Calculated properties

With r²SCAN, we obtain for B₂GeMgO₆ (space group R3̄, no. 148) (T/K = 300) a single-grain lattice thermal conductivity κ_l (a axis, 100 nm grain) of 15 W m⁻¹ K⁻¹, a lattice contribution to the thermal conductivity along b within one grain of size 100 nm of 15 W m⁻¹ K⁻¹ and an intragranular κ_lat along the c axis (grain size 100 nm) of 7.5 W m⁻¹ K⁻¹. Calculations on MgAl2Te4 (space group I-42m) (at 600 K) with r2SCAN+rVV10 yield a single-grain lattice thermal conductivity κ_l (a axis, 100 nm grain) of 3.2 W m⁻¹ K⁻¹, a lattice contribution to the thermal conductivity along b within one grain of size 100 nm of 3.2 W m⁻¹ K⁻¹ and an intragranular κ_lat along the c axis (grain size 100 nm) of 1.2 W m⁻¹ K⁻¹. Calculations on Fe2O(PO4) (space group C2/c) (at 300 K) with r2SCAN+U yield a single-grain lattice thermal conductivity κ_l (a axis, 100 nm grain) of 4.2 W m⁻¹ K⁻¹, a lattice contribution to the thermal conductivity along b within one grain of size 100 nm of 3.9 W m⁻¹ K⁻¹ and an intragranular κ_lat along the c axis (grain size 100 nm) of 3.2 W m⁻¹ K⁻¹. Calculations on Mg₂Sb₃Sr₂ (space group C2/m, no. 12) (T/K = 600) with r2SCAN+rVV10 yield a single-grain lattice thermal conductivity κ_l (a axis, 100 nm grain) of 0.83 W m⁻¹ K⁻¹, a lattice contribution to the thermal conductivity along b within one grain of size 100 nm of 1.1 W m⁻¹ K⁻¹ and an intragranular κ_lat along the c axis (grain size 100 nm) of 0.91 W m⁻¹ K⁻¹. Calculations on Bi₂LaLi₃ (space group P3̄m1, no. 164) (T/K = 600) with r²SCAN yield a single-grain lattice thermal conductivity κ_l (a axis, 100 nm grain) of 1.4 W m⁻¹ K⁻¹, a lattice contribution to the thermal conductivity along b within one grain of size 100 nm of 1.4 W m⁻¹ K⁻¹ and an intragranular κ_lat along the c axis (grain size 100 nm) of 0.94 W m⁻¹ K⁻¹. Calculations on RbDyS2 (space group R-3m) (at 600 K) with r2SCAN+rVV10 yield a single-grain lattice thermal conductivity κ_l (a axis, 100 nm grain) of 2.1 W m⁻¹ K⁻¹, a lattice contribution to the thermal conductivity along b within one grain of size 100 nm of 2.1 W m⁻¹ K⁻¹ and an intragranular κ_lat along the c axis (grain size 100 nm) of 1.1 W m⁻¹ K⁻¹. With r2SCAN+U, we obtain for Mg14CoVO16 (space group Pmmm) (at 600 K) a single-grain lattice thermal conductivity κ_l (a axis, 100 nm grain) of 9.5 W m⁻¹ K⁻¹, a lattice contribution to the thermal conductivity along b within one grain of size 100 nm of 8.3 W m⁻¹ K⁻¹ and an intragranular κ_lat along the c axis (grain size 100 nm) of 8.7 W m⁻¹ K⁻¹. With r2SCAN+U, we obtain for NiO₇P₂ (space group P2₁, no. 4) (T/K = 600) a single-grain lattice thermal conductivity κ_l (a axis, 100 nm grain) of 3.1 W m⁻¹ K⁻¹, a lattice contribution to the thermal conductivity along b within one grain of size 100 nm of 2.0 W m⁻¹ K⁻¹ and an intragranular κ_lat along the c axis (grain size 100 nm) of 2.2 W m⁻¹ K⁻¹. Calculations on double perovskite Ca₂InO₆Ta (T/K = 300) with r²SCAN yield a single-grain lattice thermal conductivity κ_l (a axis, 100 nm grain) of 3.6 W m⁻¹ K⁻¹, a lattice contribution to the thermal conductivity along b within one grain of size 100 nm of 3.4 W m⁻¹ K⁻¹ and an intragranular κ_lat along the c axis (grain size 100 nm) of 3.7 W m⁻¹ K⁻¹. With r²SCAN, we obtain for B₂In₂MgO₆ (space group P1̄, no. 2) (T/K = 300) a single-grain lattice thermal conductivity κ_l (a axis, 100 nm grain) of 4.5 W m⁻¹ K⁻¹, a lattice contribution to the thermal conductivity along b within one grain of size 100 nm of 2.9 W m⁻¹ K⁻¹ and an intragranular κ_lat along the c axis (grain size 100 nm) of 2.1 W m⁻¹ K⁻¹. With r2SCAN+rVV10, we obtain for AlCuTe₄Zn₂ (space group I4̄2m, no. 121) (T/K = 600) a single-grain lattice thermal conductivity κ_l (a axis, 100 nm grain) of 2.8 W m⁻¹ K⁻¹, a lattice contribution to the thermal conductivity along b within one grain of size 100 nm of 2.8 W m⁻¹ K⁻¹ and an intragranular κ_lat along the c axis (grain size 100 nm) of 2.6 W m⁻¹ K⁻¹. Calculations on F₄MnZn (space group P2₁/c, no. 14) (T/K = 300) with r2SCAN+U yield a single-grain lattice thermal conductivity κ_l (a axis, 100 nm grain) of 4.4 W m⁻¹ K⁻¹, a lattice contribution to the thermal conductivity along b within one grain of size 100 nm of 4.1 W m⁻¹ K⁻¹ and an intragranular κ_lat along the c axis (grain size 100 nm) of 4.5 W m⁻¹ K⁻¹. Calculations on Se₇Sn₅ (space group C2/m, no. 12) (T/K = 300) with r2SCAN+rVV10 yield a single-grain lattice thermal conductivity κ_l (a axis, 100 nm grain) of 0.57 W m⁻¹ K⁻¹, a lattice contribution to the thermal conductivity along b within one grain of size 100 nm of 1.5 W m⁻¹ K⁻¹ and an intragranular κ_lat along the c axis (grain size 100 nm) of 0.41 W m⁻¹ K⁻¹. With r²SCAN, we obtain for Bi₂SiO₅ (bismuth metasilicate) (space group C2/c, no. 15) (T/K = 300) a single-grain lattice thermal conductivity κ_l (a axis, 100 nm grain) of 1.1 W m⁻¹ K⁻¹, a lattice contribution to the thermal conductivity along b within one grain of size 100 nm of 1.1 W m⁻¹ K⁻¹ and an intragranular κ_lat along the c axis (grain size 100 nm) of 1.2 W m⁻¹ K⁻¹. Calculations on BaO₆SiTe (space group P3̄1c, no. 163) (T/K = 600) with r²SCAN yield a single-grain lattice thermal conductivity κ_l (a axis, 100 nm grain) of 4.2 W m⁻¹ K⁻¹, a lattice contribution to the thermal conductivity along b within one grain of size 100 nm of 4.2 W m⁻¹ K⁻¹ and an intragranular κ_lat along the c axis (grain size 100 nm) of 1.8 W m⁻¹ K⁻¹. Calculations on Sc₂Se₃ (scandium sesquiselenide) (space group C2/c, no. 15) (T/K = 600) with r²SCAN yield a single-grain lattice thermal conductivity κ_l (a axis, 100 nm grain) of 1.3 W m⁻¹ K⁻¹, a lattice contribution to the thermal conductivity along b within one grain of size 100 nm of 1.4 W m⁻¹ K⁻¹ and an intragranular κ_lat along the c axis (grain size 100 nm) of 1.7 W m⁻¹ K⁻¹. Calculations on La2AlCrO6 (space group C2/m) (at 300 K) with r2SCAN+U yield a single-grain lattice thermal conductivity κ_l (a axis, 100 nm grain) of 3.8 W m⁻¹ K⁻¹, a lattice contribution to the thermal conductivity along b within one grain of size 100 nm of 4.9 W m⁻¹ K⁻¹ and an intragranular κ_lat along the c axis (grain size 100 nm) of 4.6 W m⁻¹ K⁻¹. With r²SCAN, we obtain for CuFO₃Sb (space group P1̄, no. 2) (T/K = 600) a single-grain lattice thermal conductivity κ_l (a axis, 100 nm grain) of 3.3 W m⁻¹ K⁻¹, a lattice contribution to the thermal conductivity along b within one grain of size 100 nm of 2.6 W m⁻¹ K⁻¹ and an intragranular κ_lat along the c axis (grain size 100 nm) of 3.2 W m⁻¹ K⁻¹. With r²SCAN, we obtain for La₃O₆Sc (space group R3̄, no. 148) (T/K = 300) a single-grain lattice thermal conductivity κ_l (a axis, 100 nm grain) of 3.4 W m⁻¹ K⁻¹, a lattice contribution to the thermal conductivity along b within one grain of size 100 nm of 3.4 W m⁻¹ K⁻¹ and an intragranular κ_lat along the c axis (grain size 100 nm) of 2.9 W m⁻¹ K⁻¹. Calculations on Ti2VO6 (space group Pnnm) (at 300 K) with r2SCAN+U yield a single-grain lattice thermal conductivity κ_l (a axis, 100 nm grain) of 3.0 W m⁻¹ K⁻¹, a lattice contribution to the thermal conductivity along b within one grain of size 100 nm of 4.9 W m⁻¹ K⁻¹ and an intragranular κ_lat along the c axis (grain size 100 nm) of 3.6 W m⁻¹ K⁻¹. Calculations on Ba₂C₂F₃GdO₆ (space group Pbcn, no. 60) (T/K = 300) with r²SCAN yield a single-grain lattice thermal conductivity κ_l (a axis, 100 nm grain) of 1.3 W m⁻¹ K⁻¹, a lattice contribution to the thermal conductivity along b within one grain of size 100 nm of 1.3 W m⁻¹ K⁻¹ and an intragranular κ_lat along the c axis (grain size 100 nm) of 1.3 W m⁻¹ K⁻¹. With r²SCAN, we obtain for ZnSeO₃ (zinc selenite) (space group P2₁/c, no. 14) (T/K = 600) a single-grain lattice thermal conductivity κ_l (a axis, 100 nm grain) of 1.4 W m⁻¹ K⁻¹, a lattice contribution to the thermal conductivity along b within one grain of size 100 nm of 1.2 W m⁻¹ K⁻¹ and an intragranular κ_lat along the c axis (grain size 100 nm) of 1.3 W m⁻¹ K⁻¹. Calculations on Ba₃O₁₁Te₄ (space group P1̄, no. 2) (T/K = 300) with r²SCAN yield a single-grain lattice thermal conductivity κ_l (a axis, 100 nm grain) of 0.77 W m⁻¹ K⁻¹, a lattice contribution to the thermal conductivity along b within one grain of size 100 nm of 0.61 W m⁻¹ K⁻¹ and an intragranular κ_lat along the c axis (grain size 100 nm) of 0.64 W m⁻¹ K⁻¹. Calculations on chalcopyrite MgSiN2 (space group I-42d) (at 300 K) with r²SCAN yield a single-grain lattice thermal conductivity κ_l (a axis, 100 nm grain) of 30 W m⁻¹ K⁻¹, a lattice contribution to the thermal conductivity along b within one grain of size 100 nm of 30 W m⁻¹ K⁻¹ and an intragranular κ_lat along the c axis (grain size 100 nm) of 26 W m⁻¹ K⁻¹. Calculations on Cs₂Mn₃Te₄ (space group Ibam, no. 72) (T/K = 300) with r2SCAN+rVV10 yield a single-grain lattice thermal conductivity κ_l (a axis, 100 nm grain) of 0.94 W m⁻¹ K⁻¹, a lattice contribution to the thermal conductivity along b within one grain of size 100 nm of 0.85 W m⁻¹ K⁻¹ and an intragranular κ_lat along the c axis (grain size 100 nm) of 0.74 W m⁻¹ K⁻¹. With r2SCAN+rVV10, we obtain for ordered Mg₀.₅Zn₀.₅Se (space group R3m, no. 160) (T/K = 300) a single-grain lattice thermal conductivity κ_l (a axis, 100 nm grain) of 8.2 W m⁻¹ K⁻¹, a lattice contribution to the thermal conductivity along b within one grain of size 100 nm of 8.2 W m⁻¹ K⁻¹ and an intragranular κ_lat along the c axis (grain size 100 nm) of 6.0 W m⁻¹ K⁻¹. Calculations on BaO₁₀Si₃Y₂ (space group P2₁/m, no. 11) (T/K = 600) with r²SCAN yield a single-grain lattice thermal conductivity κ_l (a axis, 100 nm grain) of 1.5 W m⁻¹ K⁻¹, a lattice contribution to the thermal conductivity along b within one grain of size 100 nm of 1.6 W m⁻¹ K⁻¹ and an intragranular κ_lat along the c axis (grain size 100 nm) of 1.8 W m⁻¹ K⁻¹. With r²SCAN, we obtain for BiPO4 (space group P21/m) (at 600 K) a single-grain lattice thermal conductivity κ_l (a axis, 100 nm grain) of 1.4 W m⁻¹ K⁻¹, a lattice contribution to the thermal conductivity along b within one grain of size 100 nm of 1.4 W m⁻¹ K⁻¹ and an intragranular κ_lat along the c axis (grain size 100 nm) of 1.8 W m⁻¹ K⁻¹. With r²SCAN, we obtain for KNaO₃Ti (space group C2/c, no. 15) (T/K = 300) a single-grain lattice thermal conductivity κ_l (a axis, 100 nm grain) of 2.7 W m⁻¹ K⁻¹, a lattice contribution to the thermal conductivity along b within one grain of size 100 nm of 2.4 W m⁻¹ K⁻¹ and an intragranular κ_lat along the c axis (grain size 100 nm) of 5.2 W m⁻¹ K⁻¹. Calculations on B₃CrO₉Sr₃ (space group R3̄, no. 148) (T/K = 600) with r2SCAN+U yield a single-grain lattice thermal conductivity κ_l (a axis, 100 nm grain) of 1.4 W m⁻¹ K⁻¹, a lattice contribution to the thermal conductivity along b within one grain of size 100 nm of 1.4 W m⁻¹ K⁻¹ and an intragranular κ_lat along the c axis (grain size 100 nm) of 2.0 W m⁻¹ K⁻¹. With r2SCAN+rVV10, we obtain for CsTe₃YZn (space group Cmcm, no. 63) (T/K = 300) a single-grain lattice thermal conductivity κ_l (a axis, 100 nm grain) of 1.5 W m⁻¹ K⁻¹, a lattice contribution to the thermal conductivity along b within one grain of size 100 nm of 0.44 W m⁻¹ K⁻¹ and an intragranular κ_lat along the c axis (grain size 100 nm) of 1.1 W m⁻¹ K⁻¹. With r2SCAN+rVV10, we obtain for Ba₃S₂Se (space group P3̄m1, no. 164) (T/K = 300) a single-grain lattice thermal conductivity κ_l (a axis, 100 nm grain) of 3.2 W m⁻¹ K⁻¹, a lattice contribution to the thermal conductivity along b within one grain of size 100 nm of 3.2 W m⁻¹ K⁻¹ and an intragranular κ_lat along the c axis (grain size 100 nm) of 2.9 W m⁻¹ K⁻¹.